First-principles data

* K2AgBi (Cmcm): r2SCAN+rVV10 principal component of the electric field gradient at the potassium site -0.91 ×10²¹ V/m², quadrupole asymmetry parameter for potassium 0.64, size of the K NMR quadrupolar coupling CQ 1.33 MHz, highest ν_NQR(K) 0.709 MHz, principal component of the electric field gradient at the silver site -17.7 ×10²¹ V/m², quadrupole asymmetry parameter for silver 0.18
* Zr5Co2Au2 (Cmce): r²SCAN absorption cross section per unit volume of a small sphere in water from 400 to 700 nm 13 μm²/μm³, absorption cross section per unit volume of a small sphere in water from 700 to 1350 nm 4.2 μm²/μm³
* Ge5AsTe4(101) slab (I4/mmm), outermost layer a half layer of Ge, subsurface Te, Ge, Te, Ge and As: r2SCAN+rVV10 WF 4.73 eV
* ZnMn3O6 (P21/c): r2SCAN+U Néel temperature 97 K, TMF 162 K, Weiss constant θ 25 K, magnon bandwidth W 42 meV, speed of the fastest magnons 4.3 km s⁻¹, lowest spin-wave speed c_min 2.3 km s⁻¹
* Zn2HgSe2Te (Cm): PET-MAD-S 1.6 (machine-learned potential) lowest zone-centre optic mode frequency (negative when imaginary) 26.61 cm-1
* amorphous Ga2O3, niobium replacing gallium, mean over sites: HSE06 (remark: this method missed its lab check; a learned potential made the glass) unrelaxed charge transition level from E_VBM, +1 → +2 in the +1 geometry 2.04 eV, energy separation from the vertical +1 → +2 level up to the conduction band edge 1.71 eV, unrelaxed charge transition level from E_VBM, 0 → +1 in the 0 geometry 1.92 eV, energy separation from the vertical 0 → +1 level up to the conduction band edge 1.86 eV
* Ga4Sb3As (P-43m), arsenic on the antimony site, in the growth that favours it most: r2SCAN+rVV10 with HSE06 band edges E_f(q = 0, EF = E_VBM) 0.01 eV
* Ca3Mg2In3 (Immm): r²SCAN C11 81.1 GPa, C12 20.0 GPa, C13 32.3 GPa, C22 67.8 GPa, C23 17.7 GPa, C33 49.5 GPa
* YSc3O6 (P21/m), Sc vacancy, site 2e at 0.45 0.25 0.33, in the growth that favours it most: r2SCAN with HSE06 band edges (remark: further charges may be stable) E_f(q = +3, EF = E_VBM) 4.98 eV, E_f(q = +1, EF = E_VBM) 4.49 eV, E_f(q = 0, EF = E_VBM) 5.64 eV, E_f(q = -1, EF = E_VBM) 6.02 eV, E_f(q = -2, EF = E_VBM) 6.83 eV, E_f(q = -3, EF = E_VBM) 8.17 eV
* SrPt4Au8 (I4/mmm): r²SCAN nearest-neighbour Pt–Au distance 2.72 angstrom, nearest-neighbour Sr–Au distance 3.16 angstrom
* W2Rh (Fd-3m): v2-sregTM DOS within ~0.2 eV of EF 0.676 states/eV per atom
* NaMgRuCl6 (P-31c): r²SCAN energy above the ground-state hull 9 meV atom⁻¹, atomization energy per atom 3.39 eV per atom, theoretical density 2.88 g/cm^3
* tetragonal YOF (P4/nmm), interstitial Y: r2SCAN with HSE06 band edges ZPL (h⁺ capture at q = +2) 3.68 eV, lattice relaxation energy for hole capture by the +2 charge state 0.94 eV, mean phonon energy of the q → q + 1 hole-capture transition with q = +2 60 meV, lower bound on the Huang–Rhys factor S for hole capture in charge state +2 15.7, classical hole capture barrier (q = +2) 1.98 eV, PL peak position for radiative hole capture by the +2 charge state 2.74 eV
* YCo2RuC (P4/mmm): r2SCAN + spin-orbit coupling local orbital moment on Co for spin quantisation along the a axis 0.039 μ_B
* SrAu2MgGe (Imm2): GGA-PBEsol incompressibility 70 GPa
* ZnAlGeN3 (C2221): HSE06 theoretical band gap 3.66 eV
* amorphous Si21.9Al12.4Na2.2O63.5: r2SCAN+rVV10 (remark: a learned potential made the glass) density (d) 2.403 g/cm^3, Young's modulus (Y) 76.133 GPa, average cation coordination number 4.195, avg. bond length 1.750 angstrom, ΔE_form -3.002 eV per atom
* wurtzite AlN, ruthenium replacing aluminum: r2SCAN with HSE06 band edges acceptor ionization energy (-/0) 3.68 eV, charge-state transition level (-/0) under the CBM 1.92 eV, charge-state transition level (2-/-) referenced to the VBM 4.43 eV, charge-state transition level (2-/-) under the CBM 1.17 eV, charge-state transition level (3-/2-) referenced to the VBM 5.56 eV, charge-state transition level (3-/2-) under the CBM 0.04 eV
* CdSnSbP (Cc), vacant cadmium site: r2SCAN+rVV10 with HSE06 band edges (remark: further charges may be stable) charge-state transition level (2-/0) referenced to the VBM 0.23 eV, charge-state transition level (2-/0) under the CBM 0.36 eV
* TiNb2B4 (Immm): r²SCAN N_3d(EF) of Ti in states/(eV·Ti atom) 0.32, N_4d(EF) of Nb in states/(eV·Nb atom) 0.36, N_2p(EF) of B in states/(eV·B atom) 0.047
* amorphous As21S79: r2SCAN+rVV10 (remark: a learned potential made the glass) mass per unit volume 2.52 g/cm^3
* c-Si, substitutional zinc dopant adjacent to a substitutional tellurium dopant: r²SCAN binding energy of the complex for (Te(Si)–Zn(Si))[+] from Te(Si)[2+] + Zn(Si)[-] (positive means attraction) 1.77 eV, binding energy of the complex for (Te(Si)–Zn(Si))[0] from Te(Si)[2+] + Zn(Si)[2-] (positive means attraction) 2.29 eV
* BaSrUCoO6 (F-43m): GAM net magnetic moment μ 0.30 μ_B/atom
* sulvanite Cu3NbTe4 (P-43m), Ti on Nb's site, in the growth that favours it most: r2SCAN+rVV10 with HSE06 band edges E_f(q = 0, EF = E_VBM) 0.44 eV, E_f(q = -1, EF = E_VBM) 0.52 eV
* Sr2Rh9B6 (P6/mmm): r²SCAN bandwidth of hyperbolic dispersion 0.00 eV, mean ε2 over 800–2500 nm (interband only, no Drude term) 19
* Nb9Ni4Ge (I4/mcm), (100) surface, ending in Nb over Nb and 2 Ni and, on the other side, ending in Ni over Nb: r²SCAN γ_avg 2.71 J/m², isotropic part of the mean tensile surface stress 1.3 N/m
* Sr3Pd7Ga2 (R-3m): r²SCAN plasma frequency ωp 3.32 eV, r.m.s. Fermi speed 5.01 ×10⁵ m/s, resistivity–mean free path product (ρλ) 23.6 ×10⁻¹⁶ Ω m², ωp,min 2.65 eV, maximum Drude plasma frequency 4.37 eV, ρ × λ (best axis) 14.7 ×10⁻¹⁶ Ω m²
* As2Te2S (R-3m): HSE06 theoretical lowest direct bandgap 1.07 eV, bandgap calculated with spin–orbit coupling (SOC) 0.82 eV, theoretical spin-orbit-corrected direct band-gap energy 0.84 eV
* Cs3NpSe4 (Cmmm): r2SCAN+rVV10 Cs 5p orbital occupancy per atom 6.0, occupied Cs 5p band center relative to the valence band maximum -8.32 eV, Np 6d orbital occupancy per atom 2.4, Np 5f orbital occupancy per atom 3.9, occupied Np 5f band center relative to the valence band maximum -1.01 eV, Se 4p orbital occupancy per atom 4.7
* TaB2 (I41/amd), (110) surface, 11.2 Å film: r2SCAN+D3(BJ)+SOC (remark: doubtful: it includes the strain energy of another functional's geometry) surface energy per unit area 2.27 J/m²
* marcasite-type RuTe2 (Pnnm), arsenic replacing tellurium: HSE06 (remark: further charges may be stable) acceptor ionization energy (-/0) 0.01 eV, charge-state transition level (-/0) under the CBM 1.07 eV
* K3AuI2 (Immm): r2SCAN+rVV10 a-axis hole mass mh,a 2.9 m_e, b-axis hole effective mass 19 m_e